Simulation summary

When HfZrNi2GaSb [Fdd2, no. 43] is calculated with SevenNet-l3i5 (machine-learned potential), the E_f is -0.66 eV per atom.